Simulation summary

According to DFT-r2SCAN, Sc$_3$PdSi$_3$ (C2/m) has an E_above_hull of 14 meV atom⁻¹, a cohesive energy E$_c$ of 5.25 eV per atom, a D(E$_F$) of 0.40 per eV per atom, a band-structure Sommerfeld coefficient γ$_{band}$ of 6.58 mJ/(mol K²) and a ρ of 4.41 g/cm³.

At the PBEsol+DMFT level, CrFe$_5$Pt (R3m) shows a Sommerfeld coefficient γ of 104.51 mJ/(mol K²).

According to DFT-r2SCAN, Ta$_5$Sn (Cmmm) has an E_above_hull of 40 meV atom⁻¹, a cohesive energy E$_c$ of 7.22 eV per atom, a D(E$_F$) of 0.56 per eV per atom, a band-structure Sommerfeld coefficient γ$_{band}$ of 7.92 mJ/(mol K²), a ρ of 15.36 g/cm³ and a formation enthalpy with spin-orbit coupling of -0.054 eV per atom.

At the DFT-r2SCAN level, B$_2$AsSb (R3m) shows a frequency of the lowest Γ-point optical mode (negative values denote imaginary frequencies) of 116.9 cm^-1, a mean coefficient of linear thermal expansion at room temperature of 4.834 ×10⁻⁶ K⁻¹, a linear thermal expansivity normal to the c-axis at room temperature of 5.124 ×10⁻⁶ K⁻¹, a c-axis coefficient of thermal expansion (CTE) at room temperature of 4.254 ×10⁻⁶ K⁻¹, an overall Grueneisen parameter (T = 300 K) of 0.916 and an isobaric heat capacity C$_p$ at room temperature of 72.40 J/(mol K).

At the DFT-r2SCAN level, LiY2Ti2O5S2 (Immm) shows a phonon entropy S$_{ph}$(50 K) of 11 J/(mol K), a phonon entropy S$_{ph}$(100 K) of 54 J/(mol K), a phonon entropy S$_{ph}$(200 K) of 158 J/(mol K), a phonon entropy S$_{ph}$(298 K) of 247 J/(mol K), a phonon entropy S$_{ph}$(600 K) of 434 J/(mol K) and a phonon entropy S$_{ph}$(1000 K) of 582 J/(mol K).

According to r2SCAN+rVV10, amorphous Si$_{40.2}$O$_{18.5}$N$_{41.3}$ (remark: a learned potential made the glass) has a S$_{vib}$(300 K) of 1.29 k_B per atom and a zero-point energy per atom of 110 meV atom⁻¹.

At the PBEsol+DMFT level, NbPt$_3$ (P2$_1$/m) shows a Sommerfeld coefficient γ of 4.424 mJ/(mol K²).

According to r2SCAN, harmonic, at constant volume, hexagonal antiperovskite Ba$_3$SbN has a C$_V$(298 K) from r2SCAN harmonic phonons of 119.0 J/(mol K).

According to r2SCAN+rVV10, La$_6$SbSe$_2$S$_3$ (C2/m) has an E_above_hull of 22 meV atom⁻¹, a cohesive energy E$_c$ of 5.79 eV per atom, a D(E$_F$) of 0.46 per eV per atom, a band-structure Sommerfeld coefficient γ$_{band}$ of 13.0 mJ/(mol K²), a ρ of 6.03 g/cm³ and a formation enthalpy with spin-orbit coupling of -2.227 eV per atom.

At the DFT-r2SCAN level, YPdZnSi$_2$ (I$\bar{4}$m2) shows an E_above_hull of 0.0 meV atom⁻¹, a cohesive energy E$_c$ of 4.58 eV per atom, a D(E$_F$) of 0.19 per eV per atom, a band-structure Sommerfeld coefficient γ$_{band}$ of 2.25 mJ/(mol K²) and a ρ of 6.26 g/cm³.

At the DFT-r2SCAN level, La$_2$AgAu$_2$ (P4/mbm) shows an E_above_hull of 25 meV atom⁻¹, a cohesive energy E$_c$ of 4.23 eV per atom, a D(E$_F$) of 0.84 per eV per atom, a band-structure Sommerfeld coefficient γ$_{band}$ of 9.85 mJ/(mol K²), a ρ of 9.92 g/cm³ and a formation enthalpy with spin-orbit coupling of -0.736 eV per atom.

At the r2SCAN+rVV10 level, RbAuTlSb (Amm2) shows an E_above_hull of 75 meV atom⁻¹, a cohesive energy E$_c$ of 2.73 eV per atom, a D(E$_F$) of 0.15 per eV per atom, a band-structure Sommerfeld coefficient γ$_{band}$ of 1.40 mJ/(mol K²), a ρ of 7.76 g/cm³ and a formation enthalpy with spin-orbit coupling of -0.260 eV per atom.

According to DFT-r2SCAN, CaPd$_4$Zn$_2$In (R$\bar{3}$m) has an E_above_hull of 110 meV atom⁻¹, a cohesive energy E$_c$ of 3.53 eV per atom, a D(E$_F$) of 0.42 per eV per atom, a band-structure Sommerfeld coefficient γ$_{band}$ of 7.92 mJ/(mol K²) and a ρ of 8.96 g/cm³.

According to PBEsol+DMFT, Rh$_3$Ga (Pm$\bar{3}$m) has a Sommerfeld coefficient γ of 11.792 mJ/(mol K²).

At the DFT-r2SCAN level, Ti$_2$Rh$_3$Zn (P4/mmm) shows an E_above_hull of 35 meV atom⁻¹, a cohesive energy E$_c$ of 5.33 eV per atom, a D(E$_F$) of 0.57 per eV per atom, a band-structure Sommerfeld coefficient γ$_{band}$ of 8.04 mJ/(mol K²) and a ρ of 9.11 g/cm³.

According to r2SCAN+rVV10, MnFeSb$_6$ (C2/m) has an E_above_hull of 36 meV atom⁻¹, a cohesive energy E$_c$ of 3.17 eV per atom, a D(E$_F$) of 0.016 per eV per atom, a band-structure Sommerfeld coefficient γ$_{band}$ of 0.32 mJ/(mol K²), a ρ of 7.06 g/cm³ and a formation enthalpy with spin-orbit coupling of -0.021 eV per atom.

According to DFT-r2SCAN, calcite CaCO3 (R-3c) has an isochoric molar heat capacity at 50 K of 15.5 J/(mol K), an isochoric molar heat capacity at 100 K of 39.5 J/(mol K), an isochoric molar heat capacity at 200 K of 65.0 J/(mol K), an isochoric molar heat capacity at 298 K of 79.5 J/(mol K), an isochoric molar heat capacity at 600 K of 103.5 J/(mol K) and an isochoric molar heat capacity at 1000 K of 115.0 J/(mol K). Experiment gives it a heat capacity of 82.99 J/(mol K) (calcite, 298.15 K).

According to DFT-r2SCAN, Ta5GeSi2 (I4/mcm) has an E_above_hull of 0.0 meV atom⁻¹, a cohesive energy E$_c$ of 7.23 eV per atom, a D(E$_F$) of 0.35 per eV per atom, a band-structure Sommerfeld coefficient γ$_{band}$ of 6.64 mJ/(mol K²), a ρ of 13.41 g/cm³ and a formation enthalpy with spin-orbit coupling of -0.616 eV per atom.

According to r2SCAN+rVV10, K$_4$InNp$_3$Se$_8$ (R$\bar{3}$m) has an E_above_hull of 35 meV atom⁻¹, a cohesive energy E$_c$ of 4.27 eV per atom, a D(E$_F$) of 0.11 per eV per atom, a band-structure Sommerfeld coefficient γ$_{band}$ of 4.2 mJ/(mol K²), a ρ of 5.65 g/cm³ and a formation enthalpy with spin-orbit coupling of -1.522 eV per atom.

At the DFT-r2SCAN level, Zr$_5$Ga$_2$Sn (I4/mcm) shows an E_above_hull of 19 meV atom⁻¹, a cohesive energy E$_c$ of 5.27 eV per atom, a D(E$_F$) of 0.68 per eV per atom, a band-structure Sommerfeld coefficient γ$_{band}$ of 12.88 mJ/(mol K²), a ρ of 6.97 g/cm³ and a formation enthalpy with spin-orbit coupling of -0.594 eV per atom.

According to r2SCAN+rVV10, amorphous arsenic-tellurium (11 at.% As and 89 at.% Te) (remark: a learned potential made the glass) has a S$_{vib}$(300 K) of 6.16 k_B per atom and a zero-point energy per atom of 16.8 meV atom⁻¹.

According to DFT-r2SCAN, rock-salt YP (Fm-3m) has a mean coefficient of linear thermal expansion at room temperature of 8.788 ×10⁻⁶ K⁻¹, an overall Grueneisen parameter (T = 300 K) of 1.444, an isobaric heat capacity C$_p$ at room temperature of 46.08 J/(mol K) and an entropy at 298.15 K of 55.54 J/(mol K).

At the DFT-r2SCAN level, TiFe2B2 (I4/mmm) shows an E_above_hull of 161 meV atom⁻¹, a cohesive energy E$_c$ of 5.79 eV per atom, a D(E$_F$) of 0.32 per eV per atom, a band-structure Sommerfeld coefficient γ$_{band}$ of 3.80 mJ/(mol K²) and a ρ of 6.18 g/cm³.

At the PBEsol+DMFT level, Ca$_2$NiPd (Fm$\bar{3}$m) shows a Sommerfeld coefficient γ of 5.048 mJ/(mol K²).